{"formula": "Zr-terminated orthorhombic perovskite-type SrZrO3(010)–V(110) interface", "xc": "r2SCAN+rVV10", "remark": "this method failed a lab check: a work of adhesion's change between two substrates", "interface separation energy [J m-2]": 2.15, "min(W_sep, 2γ_metal) [J m-2]": 2.15, "equilibrium contact angle [deg]": 105}
{"formula": "SrIn2O4(001) (Pnma) with a Ca4Bi2O(001) (I4/mmm) overlayer", "xc": "r2SCAN+rVV10", "work of separation per unit area [J m-2]": 1.03, "minimum interfacial distance [Å]": 2.31, "interface dipole (ID) [eV]": 0.82}
{"formula": "SeO2(100) (P4_2/mbc) with an AlN(11-20) (P6_3mc) overlayer", "xc": "r2SCAN+rVV10", "work of separation per unit area [J m-2]": 1.04, "minimum interfacial distance [Å]": 1.81, "interface dipole (ID) [eV]": -0.550}
{"formula": "Cmcm Ca3VN3(001) on I-42d MgGeP2(110)", "xc": "r2SCAN+rVV10", "work of separation per unit area [J m-2]": 1.80, "minimum interfacial distance [Å]": 2.24, "interface dipole (ID) [eV]": -1.82}
{"formula": "BaO(100) (Fm-3m) with a Ba2HfS4(001) (I4/mmm) overlayer", "xc": "r2SCAN+rVV10", "work of separation per unit area [J m-2]": 0.466, "minimum interfacial distance [Å]": 2.54, "interface dipole (ID) [eV]": 0.971}
{"formula": "Nd2O3(0001) (P-3m1) with a SrCN2(11-20) (R-3m) overlayer", "xc": "r2SCAN+rVV10", "work of separation per unit area [J m-2]": 0.86, "minimum interfacial distance [Å]": 2.39, "interface dipole (ID) [eV]": -1.67}
{"formula": "GeF2(011) (P2_12_12_1) with a PdSb2(100) (Pa-3) overlayer", "xc": "r2SCAN+rVV10", "remark": "this method failed a lab check: work of separation", "work of separation per unit area [J m-2]": 0.273}
{"formula": "Fm-3m Ar(100) on C2/m Al2O3(100)", "xc": "r2SCAN+rVV10", "work of separation per unit area [J m-2]": 0.148, "minimum interfacial distance [Å]": 3.36, "interface dipole (ID) [eV]": -0.0967}
{"formula": "ZrO2(001) (P4_2/nmc) with a SiO2(001) (P4_12_12) overlayer", "xc": "r2SCAN+rVV10", "work of separation per unit area [J m-2]": 2.95, "minimum interfacial distance [Å]": 1.64, "interface dipole (ID) [eV]": 1.42}
{"formula": "La2O3(01-11) (P-3m1) with a MoC(10-10) (P-6m2) overlayer, lattice match 3", "xc": "r2SCAN+rVV10", "remark": "this method failed a lab check: work of separation", "work of separation per unit area [J m-2]": 1.41}
{"formula": "Fm-3m Co2MnGa(110) on Fm-3m Au(110)", "xc": "r2SCAN+rVV10", "work of separation per unit area [J m-2]": 3.11, "minimum interfacial distance [Å]": 2.56, "contact potential Vc [eV]": -0.327}
{"formula": "P4/mmm MnIr(110) on P-3m1 Mg3Sb2(0001)", "xc": "r2SCAN+rVV10", "remark": "this method failed a lab check: work of separation", "work of separation per unit area [J m-2]": 2.46}